Calculated properties

r2SCAN+rVV10 run on monoclinic AlScDy2O6 (P21/c) finished: E_f = -3.83 eV per atom
r2SCAN+rVV10 run on rhombohedral PaLaCa2Se6 (R3) finished: in-plane (ab) hole effective mass = 3.5 m₀, c-axis hole mass mh,c = 3.2 m₀
DFT-PBEsol run on tetragonal NbFr2SeCl5 (I4mm) finished: average ε∞ = 3.623, long-wavelength index of refraction (isotropic average) = 1.903
SOGGA run on hexagonal Zr5Sb3Se (P63/mcm), N substitutional on Se, 1 in 4 finished: energy of substitution = -0.93 eV
r2SCAN+U run on monoclinic VInZnF6 (C2) finished: ΔE_hull = 49 meV atom⁻¹, density = 3.92 g cm⁻³
DFT (r2SCAN) run on orthorhombic ZnCu8Ge2 (Immm) finished: imaginary part of the interband dielectric function at 0.5 eV = 104, imaginary part of the interband dielectric function at 0.75 eV = 56, imaginary part of the interband dielectric function at 1 eV = 46, imaginary part of the interband dielectric function at 1.25 eV = 27, imaginary part of the interband dielectric function at 1.5 eV = 15, imaginary part of the interband dielectric function at 2 eV = 7.2
r2SCAN+rVV10 run on tetragonal GaInZnSe4(100) (I-4), terminated by 2 Se over ZnInGa, from the bulk band edges finished: surface EA = 4.87 eV
HISS run on tetragonal WTi2 (I4/mmm) finished: V/N = 16.7 Å3/atom